Ti2Cr2AlC3 in P63/mmc by DFT (PBEsol) -> formation energy per atom -0.57 eV atom⁻¹